At the DFT (r2SCAN) level, Hf8 Si1 (I4/mmm, #139) shows a cell volume V of 376.2 Å³, a number of formula units Z of 2 and a volume per atom of 20.90 Å³. At the DFT-PBEsol level, Al1 La2 (C2/c, #15) shows a cell volume V (12 atoms) of 333.1 Å³ and a volume per atom of 27.75 Å³. At the PET-OMat-S (machine-learned potential) level, NiCu3 (Pmmm) shows a cell volume V of 45.89 Å³ and a number of formula units Z of 1. At the DFT (r2SCAN) level, As4 Ca1 Ir4 La1 (P4/mmm, #123) shows a cell volume V of 193.9 Å³ and a number of atoms in the cell of 10. According to r2SCAN+rVV10, Cl3 Cs2 Li1 (C2/c, #15) has a cell volume V of 1561 Å³ and a number of formula units Z of 8. According to DFT (r2SCAN), Re2 S3 Se1 (P-1, #2) has a cell volume V of 243.0 Å³, a number of formula units Z of 2 and a volume per atom of 20.25 Å³. At the PET-MAD-S 1.6 (machine-learned potential) level, Hf1 Mg4 Sc6 Zr1 (I4/mmm, #139) shows a cell volume V of 569.5 Å³, a number of atoms in the cell of 24 and a volume per atom of 23.73 Å³. At the DFT (r2SCAN) level, P2 Pd15 (R-3, #148) shows a cell volume V (hexagonal axes) of 762.4 Å³, a number of atoms in the cell of 51 and a volume per atom of 14.95 Å³.